DFT results

r2SCAN meta-GGA run on V3Fe [Fm-3m] finished: distance to the convex hull = 23 meV/atom, atomisation energy per atom = 4.73 eV/atom, DOS at the Fermi level = 0.66 per eV per atom, Sommerfeld constant without mass enhancement = 6.20 mJ/(mol K²), density = 6.89 g/cc
r2SCAN meta-GGA run on Ti5Fe4Al [P4/mmm, No. 123] finished: distance to the convex hull = 19 meV/atom, atomisation energy per atom = 4.82 eV/atom, DOS at the Fermi level = 0.58 per eV per atom, Sommerfeld constant without mass enhancement = 13.6 mJ/(mol K²), density = 5.81 g/cc
r2SCAN meta-GGA run on Hf3GaC [Cmcm, No. 63] finished: distance to the convex hull = 0.0 meV/atom, atomisation energy per atom = 6.68 eV/atom, DOS at the Fermi level = 0.47 per eV per atom, Sommerfeld constant without mass enhancement = 5.50 mJ/(mol K²), density = 12.09 g/cc, DFT+SOC formation energy = -0.773 eV/atom
r2SCAN meta-GGA run on PdSnP [P2_1/c, No. 14] finished: distance to the convex hull = 78 meV/atom, atomisation energy per atom = 3.92 eV/atom, DOS at the Fermi level = 0.14 per eV per atom, Sommerfeld constant without mass enhancement = 0.99 mJ/(mol K²), density = 7.35 g/cc, DFT+SOC formation energy = -0.337 eV/atom